Simulation summary

When Ge and Y on each other's sites in Y5Ge2O12 in C2/m (charge: 0) is calculated with DFT-r2SCAN, the formation energy of a close antisite pair is 2.62 eV.
When one copper and one gallium atom with their lattice sites swapped in 2H-copper gallium oxide in P6₃/mmc (charge: 0) is calculated with DFT-r2SCAN, the formation energy of a close antisite pair is 3.02 eV.
When one iridium and one manganese atom with their lattice sites swapped in Ir₃MnCa₂Ge₄ in P4̄m2 (charge: 0) is calculated with DFT-r2SCAN, the formation energy of a close antisite pair is -0.10 eV.
When Pt and Zn on each other's sites in ZnPt3O6 in Cmmm (charge: 0) is calculated with DFT-r2SCAN, the formation energy of a close antisite pair is 1.42 eV.
We ran DFT-r2SCAN on one nitrogen and one sulfur atom with their lattice sites swapped in sodalite-type Mg₄P₆N₁₂S (charge: 0) and found that its formation energy of a close antisite pair is 5.15 eV.